{"formula": "Ga2Al4O9", "sg": "P-3c1", "case": "(0001) surface, ending in Ga over 3 O, from the bulk band edges", "xc": "DFT-HSE06", "surface IP [eV]": 7.35}
{"formula": "GeHfO3", "sg": "R3m", "case": "(11-20) surface, 8.6 Å film", "xc": "sX-LDA", "surface IP [eV]": 6.27}
{"formula": "LiInNb3Cl9", "sg": "P-1", "case": "(1 0 0) facet, outermost layer Li, subsurface In, from the bulk band edges", "xc": "DFT-r2SCAN", "surface IP [eV]": 5.04}
{"formula": "Ta9VO25", "sg": "I-4", "case": "(1 0 0) facet, outermost layer O, subsurface Ta (out of TaO), O (out of TaO2), a half-occupied layer of O, TaO (out of TaO2), O (out of TaO) and O, from the bulk band edges", "xc": "DFT-HSE06", "surface IP [eV]": 6.72}
{"formula": "C40 WSi2", "case": "(10-10) facet, outermost layer 2 Si, subsurface Si, from the bulk band edges", "xc": "DFT-HSE06", "surface IP [eV]": 4.53}
{"formula": "Ag2HgSI2", "sg": "Cmc21", "case": "(1 0 0) facet, film thickness 6.8 Å", "xc": "DFT-r2SCAN", "surface IP [eV]": 6.18}
{"formula": "BiTiO3Br", "sg": "C2/m", "case": "(0 0 1) facet", "xc": "r2SCAN+rVV10", "surface IP [eV]": 7.07}
{"formula": "TaVO5", "sg": "P4/n", "case": "(1 0 0) facet, film thickness 10.2 Å", "xc": "DFT-HSE06", "remark": "doubtful: the cell's symmetry or starting geometry may have kept it from a lower structure", "surface IP [eV]": 8.21}
{"formula": "Sr9La6Al6Re4O35", "sg": "Immm", "case": "(1 0 1) facet", "xc": "DFT-r2SCAN", "surface IP [eV]": 2.97}
{"formula": "monoclinic BaBiO3", "sg": "C2/m", "case": "(1 1 1) facet, outermost layer O, subsurface O and O, from the bulk band edges", "xc": "DFT-HSE06", "surface IP [eV]": 5.01}
{"formula": "Ba2Cu(PO4)2", "sg": "C2/m", "case": "(1 0 0) facet, outermost layer a half-occupied layer of Cu, subsurface O, from the bulk band edges", "xc": "DFT-r2SCAN", "surface IP [eV]": 6.42}
{"formula": "Na3La2(BO3)3", "sg": "Amm2", "case": "(0 1 0) facet, outermost layer LaB, subsurface O, from the bulk band edges", "xc": "DFT-HSE06", "surface IP [eV]": 4.77}
{"formula": "BiSb3Te6", "sg": "Cm", "case": "(1 0 0) facet, outermost layer 2 Te, subsurface Sb, from the bulk band edges", "xc": "DFT-HSE06", "surface IP [eV]": 4.88}
{"formula": "Mg2CdZnS4", "sg": "I-42m", "case": "(102) surface, ending in Mg2CdZnS4 over Mg2CdZnS4, from the bulk band edges", "xc": "DFT-HSE06", "surface IP [eV]": 6.99}
{"formula": "Cs5AuAs2", "sg": "R-3m", "case": "(11-20) surface, 6.1 Å film", "xc": "DFT-HSE06", "surface IP [eV]": 1.43}
{"formula": "LaCrO3", "sg": "R-3c", "case": "(10-11) facet, outermost layer a half-occupied layer of LaO, subsurface O, from the bulk band edges", "xc": "r2SCAN+U", "surface IP [eV]": 4.20}
{"formula": "tetragonal perovskite TiSnO3", "sg": "P4mm", "case": "(1 1 0) facet, outermost layer a half-occupied layer of O, subsurface TiSnO, from the bulk band edges", "xc": "DFT-HSE06", "surface IP [eV]": 5.87}
{"formula": "In3Ga2As3Sb2", "sg": "Imm2", "case": "(1 0 0) facet, film thickness 4.3 Å", "xc": "SOGGA", "surface IP [eV]": 4.67}
{"formula": "YOF", "sg": "Pnma", "case": "(101) surface, ending in F (out of YF) over Y (out of YF) and O, from the bulk band edges", "xc": "DFT-HSE06", "surface IP [eV]": 6.72}
{"formula": "Ag3SiF7", "sg": "Cm", "case": "(0 1 0) facet, outermost layer Ag, subsurface 2 F, from the bulk band edges", "xc": "DFT-r2SCAN", "surface IP [eV]": 7.58}
{"formula": "Ag5(PO4)Te", "sg": "P4/nmm", "case": "(1 0 0) facet, outermost layer 2 Ag, subsurface O, from the bulk band edges", "xc": "DFT-HSE06", "surface IP [eV]": 5.23}
{"formula": "Cu2GaAlSe4", "sg": "I-42m", "case": "(0 0 1) facet, outermost layer a half-occupied layer of Cu, subsurface 2 Se, from the bulk band edges", "xc": "DFT-r2SCAN", "surface IP [eV]": 4.65}
{"formula": "BiNbO4", "sg": "Pnna", "case": "(010) surface, ending in half a plane of Bi over O, from the bulk band edges", "xc": "DFT-r2SCAN", "surface IP [eV]": 5.34}
{"formula": "AgInGa4Te8", "sg": "C2", "case": "(001) surface, ending in half a plane of Te over Ga, Te and Te, from the bulk band edges", "xc": "r2SCAN+rVV10", "surface IP [eV]": 4.89}